Simulation summary

formula, space group, system, functional, result
La2CrMoO8, "C2, #5", +3% axial strain along [001] at fixed cross-section, PBEsol, lowest optical-branch frequency at the BZ center (negative for an imaginary mode) -28.26 1/cm
Ti2S2SeTe, "P3m1, #156", fixed Zr2S2SeTe cell, r²SCAN+rVV10, lowest optical-branch frequency at the BZ center (negative for an imaginary mode) -76.50 1/cm
Au2Ag2Sn3, "Amm2, #38", -, PET-OMat-S (machine-learned potential), lowest optical-branch frequency at the BZ center (negative for an imaginary mode) 17.46 1/cm
BN, "Fmm2, #42", "[100], [010] shear strain component = +3%", rVV10, lowest optical-branch frequency at the BZ center (negative for an imaginary mode) 749.0 1/cm
Hf3Ti2In, "Cmmm, #65", P = 1.5 GPa, HSE06, lowest optical-branch frequency at the BZ center (negative for an imaginary mode) 95.22 1/cm
Cu2GaBTe4, "I-4, #82", -0.5% strain applied along the [100] axis, PBEsol, lowest optical-branch frequency at the BZ center (negative for an imaginary mode) 59.08 1/cm
Ba2BiI, R-3m, -, r2SCAN, "lowest optical-branch frequency at the BZ center (negative for an imaginary mode) 50.66 1/cm; κl,avg (300 K) 1.095 W m⁻¹ K⁻¹; 300 K lattice thermal conductivity (LTC) transverse to the c axis 1.295 W m⁻¹ K⁻¹; c-axis phonon thermal conductivity κph at T = 300 K 0.696 W m⁻¹ K⁻¹; average lattice thermal conductivity of the isotopically pure crystal at 300 K 1.096 W m⁻¹ K⁻¹"
RbN3, I4/mcm, on the lattice of CsN3, r2SCAN, lowest optical-branch frequency at the BZ center (negative for an imaginary mode) 49.79 1/cm; mean electronic dielectric constant ε∞ 2.255; n∞ (orientational average) 1.502; birefringence (ne − no) -0.175
L12 NiPt3, "Pm-3m, #221", -, EAM (force field), lowest optical-branch frequency at the BZ center (negative for an imaginary mode) 105.8 1/cm
Sr2Ag2CoO2S2, I4/mmm, -, r2SCAN, lowest optical-branch frequency at the BZ center (negative for an imaginary mode) 30.14 1/cm
MgZn3Te4, "R3m, #160", -, PET-MAD-S 1.6 (machine-learned potential), lowest optical-branch frequency at the BZ center (negative for an imaginary mode) 31.42 1/cm
FrPtF6, "R-3m, #166", -, r2SCAN, lowest optical-branch frequency at the BZ center (negative for an imaginary mode) 45.59 1/cm
TiMoCu, "P4/nmm, #129", -, EAM (force field), lowest optical-branch frequency at the BZ center (negative for an imaginary mode) 107.2 1/cm
Co2N, "Pnnm, #58", "[001], [100] shear strain component = +5.4%", PBEsol, lowest optical-branch frequency at the BZ center (negative for an imaginary mode) 113.4 1/cm
La2Rh3Al, "R-3m, #166", -, PET-OMat-S (machine-learned potential), lowest optical-branch frequency at the BZ center (negative for an imaginary mode) 80.47 1/cm
Ta2Zr2CN, "P3m1, #156", -, PET-OMAD-S (machine-learned potential), lowest optical-branch frequency at the BZ center (negative for an imaginary mode) 52.37 1/cm
Li5CdCu4, "Cmmm, #65", -, PET-OMat-S (machine-learned potential), lowest optical-branch frequency at the BZ center (negative for an imaginary mode) 57.12 1/cm
WPd2, Immm, -, EAM (force field), lowest optical-branch frequency at the BZ center (negative for an imaginary mode) 83.17 1/cm
MgInP, "P3m1, #156", -, PET-OMat-S (machine-learned potential), lowest optical-branch frequency at the BZ center (negative for an imaginary mode) 125.7 1/cm
α-WP2, -, -1.5% strain applied along the [100] axis, r2SCAN, lowest optical-branch frequency at the BZ center (negative for an imaginary mode) 138.9 1/cm
SiSSe, C2/m, -, rVV10, lowest optical-branch frequency at the BZ center (negative for an imaginary mode) 63.12 1/cm
La2ZrN2Se2, I4/mmm, -, PBEsol, lowest optical-branch frequency at the BZ center (negative for an imaginary mode) -252.8 1/cm
MgHg4STe4, "I-4m2, #119", -, MACE-MPA-0 (machine-learned potential), lowest optical-branch frequency at the BZ center (negative for an imaginary mode) 20.85 1/cm
HfFeNiSi2, I-4m2, -, HSE06, lowest optical-branch frequency at the BZ center (negative for an imaginary mode) 135.0 1/cm
hexagonal MnCoGe, "P6_3/mmc, #194", -, LDA, lowest optical-branch frequency at the BZ center (negative for an imaginary mode) 103.2 1/cm
Cs2LiInCl6, "P-3m1, #164", -0.75% strain applied along the [1-100] axis, r2SCAN, lowest optical-branch frequency at the BZ center (negative for an imaginary mode) 36.38 1/cm
MgSe, R3m, +0.8% uniaxial strain along [1-100], PET-MAD-S 1.6+D3(BJ) (machine-learned potential), "lowest optical-branch frequency at the BZ center (negative for an imaginary mode) 50.90 1/cm; κl,avg (300 K) 16.93 W m⁻¹ K⁻¹; 300 K lattice thermal conductivity (LTC) transverse to the c axis 18.02 W m⁻¹ K⁻¹; c-axis phonon thermal conductivity κph at T = 300 K 14.77 W m⁻¹ K⁻¹; average lattice thermal conductivity of the isotopically pure crystal at 300 K 18.46 W m⁻¹ K⁻¹"
InGa5N6, "P3m1, #156", -, r2SCAN, lowest optical-branch frequency at the BZ center (negative for an imaginary mode) 61.30 1/cm
NbPt2, "Immm, #71", "[100], [001] shear strain component = +4.5%", PET-OMAD-S (machine-learned potential), lowest optical-branch frequency at the BZ center (negative for an imaginary mode) 101.5 1/cm
RbTlAg2Te2, P-3m1, -, PET-MAD-S 1.6 (machine-learned potential), lowest optical-branch frequency at the BZ center (negative for an imaginary mode) 39.85 1/cm
ZnCd2Se3, "P3m1, #156", -2% strain applied along the [0001] axis, r2SCAN, lowest optical-branch frequency at the BZ center (negative for an imaginary mode) 22.50 1/cm
Cd3Zn2Se4Te, "Cm, #8", -, HSE06, lowest optical-branch frequency at the BZ center (negative for an imaginary mode) 39.35 1/cm